compound & space group & method & σ/τ (undoped, 900 K) [×10¹⁸ per Ω m s] \\
\hline
scandium(III) sulfide (Sc$_{2}$S$_{3}$) & C2/c & r²SCAN + SOC & 0.0020 \\